Computed values

TlPb2F5 [Cmcm]; r²SCAN; unit-cell volume: 587.2 Å³; number of formula units Z: 4
KLiMnS2 [I-4m2]; r²SCAN; unit-cell volume: 213.0 Å³; number of formula units Z: 2